Computed values

According to revTPSS, a hydrogen interstitial defect (H(i)) in MnP-type PtSi (remark: in a cell of 16 atoms) has a binding energy for single-H insertion of -1.68 eV and a relaxation volume Ω_rel of an interstitial hydrogen atom of 6.1 Å3.